crystal	space group	method	result	lab value
BiPdTe	P213	DFT-r2SCAN	ρ 9.68 g cm⁻³; formation energy ΔE_cp relative to the most competing phases -29 meV per atom; cohesive energy per atom 3.23 eV/atom; density of states at the Fermi level 0.46 per eV per atom	density 10 g/cm³ (michenerite, calculated from X-ray cell)
Ca2Ga2As	#166	DFT-r2SCAN	ρ 4.17 g cm⁻³; cohesive energy per atom 3.38 eV/atom; density of states at the Fermi level 0.423 per eV per atom	-
BaGdMo2N5	P4/mmm	DFT-r2SCAN	ρ 7.66 g cm⁻³; cohesive energy per atom 5.55 eV/atom; density of states at the Fermi level 0.33 per eV per atom	-
CsDyZnTe3	Cmcm	DFT-r2SCAN	ρ 5.60 g cm⁻³; formation energy ΔE_cp relative to the most competing phases -23 meV per atom	density 5.803 g/cm³ (orthorhombic, 153 K, calculated from X-ray cell)